Computed values

At the vdW-DF-C09 level, a neutral Zn vacancy (next to 4 Ir and 8 Zn) in Ir2CuZn5 [I4/mmm] (supercell size: 32 atoms, reference: pure elements) (remark: doubtful: it includes the strain energy of another functional's geometry) shows a defect formation energy of 1.68 eV. According to r²SCAN, AgSnTeO6 [C2/c] has a mean on site force constant (Ag) of 137 N/m, a mean on site force constant (Sn) of 413 N/m, a mean on site force constant (Te) of 681 N/m and a mean on site force constant (O) of 227 N/m. At the r²SCAN level, Pd8CuGe2 [Immm] shows a nearest neighbours (Pd–Ge) of 2.58 Å and a nearest neighbours (Pd–Cu) of 2.61 Å. According to r²SCAN with HSE06 band edges, an Al-on-C substitution in 8H-SiC (Wyckoff 2b, x = 1/3, y = 2/3, z = 0.22, at the chemical potential limit most favourable to the defect) (remark: further charges may be stable) has a formation energy with Fermi level at valence band top (charge +3) of 4.37 eV, a formation energy with Fermi level at valence band top (charge +2) of 5.01 eV, a formation energy with Fermi level at valence band top (charge +1) of 6.08 eV, a formation energy with Fermi level at valence band top (charge 0) of 7.27 eV and a formation energy with Fermi level at valence band top (charge -1) of 9.23 eV. At the r²SCAN level, CaHgSn [P63mc] shows a highest phonon energy of 24 meV. At the r²SCAN level, LiAg2O3 [Pmmn] shows a density of 6.36 g/cm³, an energy above competing phases of 47 meV/atom, a cohesive energy of 3.24 eV/atom and a states at Fermi level of 0.27 per eV per atom. At the r²SCAN level, YbCdPb [P-62m] shows a field gradient Vzz (Cd) of -2.41 ×10²¹ V/m² and a field gradient's asymmetry (Cd) of 0.13. At the HISS level, Ba2N2Cl [C2/c] (remark: doubtful: a missing or small moment may come from starting with too little spin, or none) shows a density of states within about 0.2 eV of the Fermi level of 0.132 states/eV per atom.